Computed values

SrAlSbO5 [C2/c]; r2SCAN; NN Al–O separation 1.77 Å; NN Sb–O separation 1.95 Å; NN Sr–O separation 2.42 Å
Sr2Rh7P6 [P-42_1m]; r2SCAN; NN P–P separation 2.29 Å; NN Rh–P separation 2.30 Å; NN Sr–P separation 3.21 Å
C14H14ClN3O [P-1]; r2SCAN+rVV10; NN H–Cl separation 2.05 Å
YSc2InO [P4/mmm]; r2SCAN; NN Sc–O separation 2.24 Å; NN Y–O separation 2.36 Å; NN Y–In separation 3.17 Å
CrMn3As4 [P2/m]; r2SCAN; NN Cr–As separation 2.57 Å; NN Mn–As separation 2.58 Å
LaHf2Zn9 [R-3m]; r2SCAN; NN Zn–Zn separation 2.55 Å; NN Hf–Zn separation 2.96 Å; NN La–Zn separation 3.04 Å
ruthenium(III) bromide [Pmmn]; r2SCAN+rVV10; NN Ru–Br separation 2.47 Å
RbPbNpCl6 [P-31c]; r2SCAN+rVV10; NN Np–Cl separation 2.75 Å; NN Pb–Cl separation 2.89 Å; NN Rb–Cl separation 3.25 Å
Ca3CuIn3Si2 [P-62m]; r2SCAN; NN In–Si separation 2.80 Å; NN Cu–In separation 2.84 Å; NN Ca–Cu separation 3.02 Å
RbCuZrTeS2 [Cmcm]; r2SCAN+rVV10; NN Cu–S separation 2.27 Å; NN Cu–Te separation 2.59 Å; NN Zr–S separation 2.60 Å; NN Rb–S separation 3.31 Å
Cu2NiS4 [Imma]; r2SCAN; NN Cu–S separation 2.23 Å; NN Ni–S separation 2.28 Å
C4H8Br2CdO4Pb2 [P-1]; r2SCAN+rVV10; NN H–C separation 1.10 Å; NN C–O separation 1.42 Å; NN Cd–O separation 2.28 Å; NN Pb–O separation 2.33 Å; NN Cd–Br separation 2.64 Å